First-principles data

[r2SCAN meta-GGA] IrFe3 (Fm-3m): bulk modulus = 222 GPa
[r2SCAN+rVV10] tetragonal Ba2SnO4 (001)/orthorhombic PbCl2 (100): work of separation per unit area = 0.23 J/m2, minimum interfacial distance = 3.17 Å, interface dipole = -0.33 eV
[r2SCAN meta-GGA] EuCaP2O7 (P-1): Eu local moment = 6.77 Bohr magnetons
[r2SCAN meta-GGA] Ir2FeAl (P4/mmm): saturation magnetization = 0.96 T, P(EF) = -49 %
[r2SCAN meta-GGA] Ni3Sn-type Mg0.75Cd0.25: net spin moment = 0.00 μB per atom
[r2SCAN+rVV10] ordered Sn0.2Ge0.8Se (Pnma): heat of formation = -0.26 eV/atom
[r2SCAN meta-GGA] Ba2MgPd4Ge3 (P-4m2): worst-axis ρ0λ = 26.8 ×10⁻¹⁶ Ω m²
[r2SCAN meta-GGA] TbY3V4O16 (C222): E_hull = 0.0 meV per atom, theoretical density = 4.59 g cm⁻³
[DFT (PBEsol)] SrMgAu2Si2 (P-3m1): lowest zone-centre optic mode frequency (negative when imaginary) = 60.24 cm^-1
[r2SCAN+rVV10] MgK3Br6 (Cmc21): Vzz(Mg) = 0.28 ×10²¹ V/m², η of the EFG at Mg = 0.22, abs(CQ) for Mg = 1.36 MHz, highest nuclear quadrupole resonance frequency of magnesium = 0.405 MHz
[r2SCAN shifted to the HSE06 gap] SrBiO5N (Cm): principal refractive index at 589 nm (axis inclined 12° to c) = 1.91, refractive index for 589 nm light polarised parallel to the b-axis = 1.95, refractive index at 589 nm in a direction 11° from the a axis = 1.95
[r2SCAN meta-GGA] In2Cd2AuRh (P4mm), 3 + 3 superlattice: calculated electronic band gap = 0.00 eV
[r2SCAN meta-GGA] Hf2Co3Pt3 (Pmmm): worst-axis ρ0λ = 52.4 ×10⁻¹⁶ Ω m², degree of spin polarization of the current = -28 %
[r2SCAN with HSE06 band edges] Cd2Si2AsP3 (C2), chromium on the cadmium site (Cr_Cd), in the growth that favours it most: defect formation energy of the +2 charge state for EF at the valence band edge = 0.65 eV, defect formation energy of the +1 charge state for EF at the valence band edge = 0.47 eV, defect formation energy of the 0 charge state for EF at the valence band edge = 0.82 eV, defect formation energy of the -1 charge state for EF at the valence band edge = 2.28 eV
[r2SCAN meta-GGA] CuAg3Na3F8 (C2/m): V/N = 14.0 Å³ per atom
[sX-LDA] A15 Nb3Si, +2.4% uniaxial strain along [001]: calculated electronic band gap = 0.00 eV; vs expt.: unstrained Nb3Si (A15, Pm-3n): band gap 0 eV (a metal, no gap)
[OFR2] ZrTaSr2O6 (R-3), on the lattice of Ca2TaZrO6: density of states within about 0.2 eV of the Fermi energy = 0.202 states/eV per atom
[HSE06 hybrid DFT] Ga3In3Co4Mn2 (I4/mmm): calculated electronic band gap = 0.00 eV
[DFT (PBEsol)] Al2Ca3Ge4 (C2/m), (010) surface, 6.1 Å film: WF = 3.88 eV
[r2SCAN meta-GGA] AlAgMg6 (I4/mmm): V/N = 20.6 Å³ per atom
[r2SCAN meta-GGA] InZnIrLa2 (P21/m): R at λ = 450 nm = 50 %, R at λ = 550 nm = 54 %, R at λ = 633 nm = 54 %, R at λ = 650 nm = 54 %
[r2SCAN+rVV10] AuCu2F8 (P-1): shear modulus = 13.6 GPa, Young's modulus E = 36.7 GPa, Poisson's ratio ν = 0.35, theoretical density = 5.61 g cm⁻³, B = 39.4 GPa, A^U = 3.2
[r2SCAN meta-GGA] UY2Li3Se6 (C2/m): E_hull = 14 meV per atom, crystal binding energy relative to isolated atoms = 4.63 eV/atom, theoretical density = 5.30 g cm⁻³, formation energy per atom including spin-orbit coupling = -1.814 eV/atom
[r2SCAN+U] Mn4Ho8Ba5O21 (I4/m): shear modulus = 62.8 GPa, Young's modulus E = 162 GPa, Poisson's ratio ν = 0.29, theoretical density = 7.80 g cm⁻³, B = 127 GPa, A^U = 0.41